First-principles data

r2SCAN+U+rVV10 run on Cs2SnVCl6 (space group Fm-3m) finished: total magnetic moment = 0.00 μB/formula unit
r²SCAN run on BaCu2S4 (space group P4_2/mnm) finished: magnetic moment = 0.00 μB per formula unit